DFT-r2SCAN gives tetragonal CrNi2Pt intermetallic (I-4m2) a K0 of 199 GPa.
DFT-r2SCAN predicts that Bi2ZnB2O7 (Pba2) has a K0 of 103 GPa.
MACE-MPA-0 (machine-learned potential) predicts that tetragonal magnesium arsenide (MgAs2) (I4_122) has a K0 of 40 GPa.
DFT-r2SCAN predicts that monoclinic lanthanum copper magnesium sulfide (LaCuMgS3) (P2_1/m) has a K0 of 69 GPa.
DFT-r2SCAN gives tetragonal FeAu2 intermetallic (I4/mmm) a K0 of 148 GPa.
r²SCAN+rVV10 gives cubic Ba2AgBi intermetallic (Fm-3m) a K0 of 31 GPa.
r²SCAN+rVV10 predicts that Ge2SeS (R3m) has a K0 of 35 GPa.
DFT-r2SCAN gives orthorhombic barium magnesium iridium germanide (Ba2MgIr4Ge4) (Cmcm) a K0 of 113 GPa.
DFT-r2SCAN predicts that tetragonal HfRh5Al4 intermetallic (P4/mmm) has a K0 of 210 GPa.
PET-OMat-S (machine-learned potential) gives rhombohedral Nb2Fe3Sn2 intermetallic (R3m) a K0 of 168 GPa.
DFT-r2SCAN gives perovskite CaTcO3 a K0 of 190 GPa.
r²SCAN+rVV10 gives C14H12ClN5 (P-1) a K0 of 13 GPa.
DFT-r2SCAN predicts that monoclinic Ca2AuZn intermetallic (P2_1/m) has a K0 of 43 GPa.
DFT-PBEsol predicts that tetragonal Hf2NbCN2 (I4/mmm) has a K0 of 286 GPa.
DFT-r2SCAN gives monoclinic manganese thiogallate (MnGa2S4) (C2/c) a K0 of 46 GPa.
rigid-ion Morse (force field) gives Al4ZrTiO10 (Amm2) a K0 of 201 GPa.
PET-OMat-S (machine-learned potential) predicts that monoclinic In5P2N2Sb (Cm) has a K0 of 67 GPa.
r²SCAN+U gives rhombohedral bismuth copper iron oxide (Bi2CuFeO6) (R3) a K0 of 120 GPa.
DFT-PBEsol gives tetragonal barium zirconium tin oxide (Ba2ZrSnO6) (P4/mmm) a K0 of 158 GPa.
DFT-r2SCAN gives SrGa2Se4 (Fddd) a K0 of 36 GPa.
DFT-PBEsol gives rhombohedral Cd4SnS4Te (R3m) a K0 of 72 GPa.
DFT-r2SCAN predicts that orthorhombic La6Si7Br3 (Pmmn) has a K0 of 60 GPa.
r²SCAN+rVV10 predicts that triclinic Sb(BO3)(TeO3) (P-1) has a K0 of 51 GPa.
MACE-MPA-0 (machine-learned potential) gives tetragonal Fe4Pd4Ni intermetallic (I4/mmm) a K0 of 161 GPa.